DFT results

Crystal	Symmetry	Case	Method	Calculated energy gap including spin-orbit interaction [eV]
CdSi(As₀.₃₇₅P₀.₆₂₅)₂	I4̄2d, No. 122	randomly substituted solid solution	HSE06 hybrid DFT	1.83
strontium manganese platinum germanide Sr₂MnPt₃Ge₄	P4̄m2, No. 115	-	r2SCAN meta-GGA	0.00